Computed values

## KBaRhF6 in F-43m
r²SCAN results
density of states effective mass for electrons: 4.5 m_0
effective DOS Nc (T = 300 K): 2.4e+20 cm^-3
CB1–CB2 separation: 0.34 eV
effective hole mass: 8.6 m_0
hole DOS mass mdh: 27 m_0
effective density of states at the valence band edge at 300 K: 3.6e+21 cm^-3

## CaLa2PdO6 in P21/c
r²SCAN results
density of states effective mass for electrons: 5.0 m_0
effective DOS Nc (T = 300 K): 2.8e+20 cm^-3
CB1–CB2 separation: 0.00 eV
effective hole mass: 3.5 m_0
hole DOS mass mdh: 8.8 m_0
effective density of states at the valence band edge at 300 K: 6.5e+20 cm^-3